With r2SCAN+rVV10 shifted to the HSE06 gap, we obtain for ordered ZrI₁.₅Br₁.₅ in P6̄2m, no. 189 a n(E ⊥ c) at 589 nm of 2.25 and a refractive index n_c at 589 nm of 1.02. With r2SCAN with HSE06 band edges, we obtain for F on O's site in Ca2Al2Hf2O9 in Pbcn (site 8d at 0.01 0.23 0.93) (remark: further charges may be stable) a (+/0) charge transition level above the VBM of 5.60 eV and a (+/0) charge transition level below the CBM of 1.25 eV. Calculations on the scandium tungsten nitride ScW₂N₄ in Pnnm, no. 58 with DFT (r2SCAN) yield a density of 9.80 g/cm³, an atomisation energy per atom of 6.63 eV/atom and a DOS at the Fermi level of 0.32 per eV per atom. Calculations on the La-Cu-Ag compound LaCu₂Ag in Cmcm, no. 63 with DFT (r2SCAN) yield an imaginary part of the interband dielectric function at 0.5 eV of 103, an imaginary part of the interband dielectric function at 0.75 eV of 60, an imaginary part of the interband dielectric function at 1 eV of 43, an imaginary part of the interband dielectric function at 1.25 eV of 29, an imaginary part of the interband dielectric function at 1.5 eV of 18 and an imaginary part of the interband dielectric function at 2 eV of 9.9. Calculations on InSO3H in P-1 with DFT-PBEsol yield a mean atomic volume of 12.7 Å^3/atom. Calculations on La2GdAuO6 in P-1 with DFT (r2SCAN) yield a density-of-states mass of conduction electrons of 2.3 m0, a conduction-band effective DOS at 300 K of 8.8e+19 cm⁻³, a splitting between the lowest CB and the next like-spin CB of 0.22 eV, an effective hole mass of 1.9 m0, a hole density-of-states effective mass of 1.8 m0 and a VB effective density of states at 300 K of 6.1e+19 cm⁻³. Calculations on Bi₂S₂Te in C2/m, no. 12 (under uniaxial strain of +1.5% in the [100] direction) with PET-OMat-S+D3(BJ) (machine-learned potential) yield a frequency of the lowest Γ-point optical mode (negative values denote imaginary frequencies) of 45.19 cm⁻¹. Calculations on Ti₃C₂Sb in P6₃/mmc, no. 194 with DFT (r2SCAN) yield a formation energy of -0.85 eV/atom. With r2SCAN with HSE06 band edges, we obtain for interstitial N in strontium tungsten nitride Sr₃WN₄ in Pmn2₁, no. 31 (remark: further charges may be stable) a zero-phonon line for hole capture in charge state -1 of 1.85 eV, a lattice relaxation energy for hole capture by the -1 charge state of 0.81 eV, an average phonon energy ⟨ħω⟩ for hole trapping at a defect of charge -1 of 67 meV, a lower limit of the Huang-Rhys parameter for hole capture at q = -1 of 12.1, a classical hole capture barrier from the configuration coordinate diagram (initial charge -1) of 0.34 eV and a PL peak position for radiative hole capture by the -1 charge state of 1.05 eV. Calculations on the sodium lithium cerium selenide NaLiCeSe₃ in P2₁/m, no. 11 with r2SCAN+rVV10 shifted to the HSE06 gap yield a refractive index for 589 nm light polarised at an angle of 18° to the a-axis of 3.19, a refractive index for 589 nm light polarised parallel to the b-axis of 3.37 and a n at 589 nm along the indicatrix axis 19° from the crystallographic c axis of 3.93. Calculations on the Rh-Ir-Zn compound RhIrZn₆ in Pmm2, no. 25 with DFT (r2SCAN) yield an optical absorption per unit volume of a small spherical particle in water between 400 and 700 nm of 18 μm²/μm³ and an optical absorption per unit volume of a small spherical particle in water between 700 and 1350 nm of 5.5 μm²/μm³. Calculations on the lead zirconium oxide PbZrO₄ in I4₁md, no. 109 (at a temperature of 600 K) with DFT (r2SCAN) yield a force from third-order IFCs as % of that from second-order IFCs at classical thermal displacements of 22, a percent 4-phonon contribution to τ⁻¹ of heat-carrying phonons of 11 and a percentage contribution of tunneling to thermal conductivity of 15.